First-principles data

Calculations on ScIn2GaCl6 (Fm-3m) with r²SCAN+rVV10 yield a net magnetic moment of 0.00 μB/formula unit. With r2SCAN, we obtain for HfTa2Si6 (C222) a magnetic moment per formula unit of 0.00 μB. With HSE06+D3, we obtain for Heusler Co2MnGe a net magnetic moment per formula unit of 5.33 μB. Calculations on Na3NpO4 (Fmmm) with r2SCAN yield a total magnetic moment per formula unit of 0.00 μB. Calculations on Be2 Ir1 (P-62m) with PBE yield a total magnetic moment of 0.00 μB/formula unit. With r²SCAN+rVV10, we obtain for VTe (P4/nmm) a net magnetic moment of 0.00 μB per formula unit. Calculations on Ac3WO7 (Cmcm) with r²SCAN+U yield a magnetic moment of 0.00 μB per formula unit. Calculations on Sb1 Se1 U1 (P4/nmm) with LDA+SOC yield a magnetic moment per formula unit of 1.73 μB. With SCAN, we obtain for O16 Sr6 Ti2 V3 (I4/mmm) (remark: the magnetic order is undecided) a magnetic moment per formula unit of 3.00 μB. With r²SCAN+rVV10, we obtain for Bi2 Sr1 Zn1 (I4/mmm) a total spin moment per formula unit of 0.00 μB. Calculations on Na3Co(CO3)(PO4) (P21) with r²SCAN+U yield a net moment per formula unit of 0.00 μB. With r2SCAN, we obtain for Li4Mn3TaS8 (R-3m) a net magnetic moment per formula unit of 4.60 μB. Calculations on As3 Co4 S5 (R3) with r2SCAN yield a magnetic moment of 1.00 μB per formula unit. With PBEsol, we obtain for CoRh (Pnma) (remark: another spin order may be lower) a total spin moment of 1.95 μB/formula unit. Calculations on Heusler TiCo2Ga with r²SCAN+SOC yield a magnetic moment of 1.02 μB/formula unit. Calculations on Ga2 Ge1 Mg1 N4 (I-4) with r2SCAN yield a magnetic moment per formula unit of 0.00 μB. With r2SCAN, we obtain for Ge1 Pt1 Y2 (Pmn2_1) a net magnetic moment of 0.00 μB/formula unit. With r2SCAN, we obtain for As1 Mg1 N1 Th1 (R-3m) a net moment per formula unit of 0.00 μB. With r²SCAN+U, we obtain for O4 Ti1 V1 (I-4) (remark: the magnetic order is undecided) a magnetic moment of 1.00 μB/formula unit. Calculations on F5 Mn1 Sr1 (C2/c) with r²SCAN+U yield a magnetic moment of 0.00 μB/formula unit. Calculations on Ca1 Co1 Ru1 Si2 (Cmme) with r2SCAN yield a net magnetic moment of 0.00 μB/formula unit. With HSE06, we obtain for Ca3 O12 Ru2 Zn5 (R32) (remark: another spin order may be lower) a magnetic moment of 4.00 μB/formula unit. With PBE, we obtain for Np1 Os1 Pt1 (Cm) a total magnetic moment of 3.46 μB/formula unit. With LDA, we obtain for N1 Np1 (P6_3mc) (remark: another spin order may be lower) a total magnetic moment of 3.89 μB/formula unit. Calculations on I3 Li1 Mn1 (C2/m) with r²SCAN+U+rVV10 yield a total magnetic moment per formula unit of 0.00 μB. With PBE, we obtain for K2NpO4 (I4/mmm) a magnetic moment of 0.00 μB per formula unit. With PBE, we obtain for Ba1 Cu1 Sc1 Se3 (Cmcm) a magnetic moment of 0.00 μB per formula unit. With r2SCAN, we obtain for Fe1 Ge1 Nb1 (P4/nmm) a total spin moment of 0.00 μB per formula unit. Calculations on Ca1 Fe1 Ir1 Si2 (I-4m2) with r2SCAN yield a magnetic moment of 0.00 μB/formula unit. Calculations on Br4 Cs2 F2 Ru1 (I4/mmm) with mBEEF (remark: another spin order may be lower) yield a net magnetic moment of 2.00 μB/formula unit. With PBE, we obtain for Co1 Mn2 Pd1 Sb2 (R3m) (remark: another spin order may be lower) a net magnetic moment per formula unit of 7.23 μB. With rev-vdW-DF2, we obtain for Hf2 S1 Se7 V2 (P3m1) (remark: doubtful: the cell isn't fully relaxed; another spin order may be lower) a magnetic moment of 1.61 μB per formula unit.